Calculated properties

HSE06+BSE predicts that CaRhO6Br (P312) (-1.2% biaxial strain in the (0001) plane) has a lowest bright exciton energy of 2.124 eV. HSE06+BSE gives monoclinic PtSeSO8 (Cm, No. 8) a lowest bright exciton energy of 2.857 eV.